DFT results

At the phonons alone in PBEsol, at 300 K level, ScTi2N3 [No. 139] shows an electron mean free path at 300 K of 4.3 nm.